Calculated properties

When V6Al2Sn in C2/m is calculated with r²SCAN, the unit cell volume is 268.2 Å³ and the number of formula units Z is 2.